At the phonons alone in r2SCAN, at 300 K level, Sc3As2S (P63/mmc) (spin-orbit: if heavy) shows a resistivity due to electron-phonon scattering at room temperature of 24.47 uOhm cm and an electron mean free path λ at room temperature (r2SCAN, with any SOC correction) of 10.2 nm. At the HSE06 level, wurtzite ZnO shows a calculated band gap of 2.51 eV. In experiments on it, the band gap is 3.3 eV (298 K). At the r2SCAN+rVV10 level, NaDySe2 (R-3m) (at 300 K) shows a lattice contribution to the thermal conductivity parallel to a of 4.8 W/(m·K), a b-axis lattice thermal conductivity of 4.8 W/(m·K) and a c-axis lattice thermal conductivity of 1.7 W/(m·K). According to r2SCAN, Mg2ZnGa3 (Cm) has an interband imaginary permittivity ε″ at 3 eV of 21 and an interband imaginary permittivity ε″ at 5 eV of 3.2. At the r2SCAN level, Cu2ZrTeSeS (C2/m) shows an interband transition threshold of 0.79 eV, an opaque-surface solar absorptance α_sol of 62 %, a daylight transmission at 10 nm thickness of 34 %, a hyperbolic bandwidth of 0.00 eV and an average imaginary part of the interband relative permittivity (800–2500 nm) of 2.3. At the HSE06+D3(BJ) level, a neutral Hf_i center in HfZrS3Te (P2/m) (24-atom cell, chemical potentials of the pure elements) (remark: doubtful: it includes the strain energy of another functional's geometry) shows a formation energy E_f of -1.36 eV. According to SevenNet-0 (machine-learned potential), KHI2 (I4/mcm) has a Voigt–Reuss–Hill shear modulus of 3.70 GPa, a Young's modulus (Voigt–Reuss–Hill average) of 9.63 GPa, a C11 of 13.86 GPa, a C12 of 9.96 GPa, a C13 of 2.09 GPa and a C33 of 16.92 GPa. According to r2SCAN, Ta4N5 (I4/m) has a superconducting energy gap of 2.1 meV, a relative spread of SC gap values of 77 %, a London penetration depth λ_L of 58 nm, a superconducting coherence length of 35 nm, a phonon-enhanced Sommerfeld coefficient of 8.5 mJ/(K² mol of formula units) and a total density of states at E_F (spin up + spin down) of 0.16 per eV per atom. According to PBEsol, Sr4CuAuAs2 (I4mm) has a ΔE_f of -0.70 eV per atom. According to WC, W2Cu5Pt7Au2 (I-42m) has a density of states within about 0.4 eV of the Fermi energy of 0.652 states/eV per atom. At the r2SCAN+U+rVV10 level, Fr3CoCl5 (I4/mcm) shows a calculated band gap of 3.62 eV. At the r2SCAN level, KCuO (I4/mmm) shows an ε(0) of 6.2.